First-principles data

| Formula | Symmetry | Method | Density-of-states mass of the holes in HSE06 [mₑ] |
|---|---|---|---|
| Ba2Zn3As2O2 | I4/mmm, #139 | HSE06 with spin-orbit coupling where it matters, at 300 K | 0.53 |
| Cu2MgGeSe4 | I-42m, #121 | HSE06 with spin-orbit coupling where it matters, at 300 K | 0.87 |